First-principles data

| formula | space group | case | functional | remark | result | experiment |
|---|---|---|---|---|---|---|
| CdTe | I-43d | - | DD-RSH-CAM with spin-orbit coupling | - | calculated band gap 1.25 eV | CdTe (zincblende, F-43m): band gap = 1.56 eV (300 K) |
| Nb3CoAl3Ge2 | P-62m | - | r2SCAN | - | field gradient Vzz (Nb) -2.56 ×10²¹ V/m²; field gradient's asymmetry (Nb) 0.45; quadrupole coupling size (Nb) 19.8 MHz; highest NQR line (Nb) 3.25 MHz; field gradient Vzz (Co) -2.93 ×10²¹ V/m²; field gradient's asymmetry (Co) 0.00 | - |
| intermetallic TiNiGa | P6$_3$/mmc | - | r2SCAN | - | mean spins with what they induce (Ti) 0.53 μB | - |
| copper palladium sulfide CuPd$_2$S$_4$ | Cmmm | - | r2SCAN | - | absorption of a small sphere in water (400 to 700 nm) 21 μm²/μm³; absorption of a small sphere in water (700 to 1350 nm) 3.7 μm²/μm³ | - |
| hafnium nickel rhodium carbide Hf$_2$Ni$_2$Rh$_4$C | I4/mmm | - | r2SCAN | metallic, and in good metals electrons carry most of the heat | bulk over shear modulus 2.37; longitudinal sound speed 5.42 km/s; transverse sound speed 2.81 km/s; mean sound speed 3.15 km/s; Debye temperature 395 K; minimum lattice thermal conductivity 1.1 W/(m K) | - |
| ordered Rb$_{0.5}$Li$_{0.5}$FeBr$_4$ | C2/m | - | r²SCAN+U+rVV10 | - | volume 32.3 Å³ per atom | - |
| paraelectric BaAl$_2$O$_4$ | - | - | r2SCAN | - | gap slope with pressure 31.2 meV/GPa; calculated gap slope with log volume -2.93 eV; calculated least direct gap slope with log volume -3.70 eV; hydrostatic bulk modulus 93.7 GPa | - |
| intermetallic Nb$_2$MoNi | Fm$\bar{3}$m | lattice fixed to that of Nb$_2$MoRu | r2SCAN | doubtful: the cells may be in different spin or electronic states, so their differences needn't come from the stated change | net moment 0.28 μB per atom | - |
| Cs3BaPb2Po(CO3)2F3 | P3m1 | - | PBE0 | - | calculated least direct gap 2.02 eV; density 5.48 g/cm³ | - |
| Sn$_2$Si$_3$C$_3$ | Pm | (100) biaxial strain, ε = +0.5% | HSE06 | - | calculated band gap 0.00 eV | - |
| Ta2W3 | P4/mmm | - | r2SCAN | - | permittivity at 633 nm (ε1) -3.6; permittivity at 633 nm (ε2) 19 | - |
| ZrPtSe$_3$Te | Cm | under 1 GPa pressure | HSE06+D3(BJ) | - | calculated band gap 0.00 eV | - |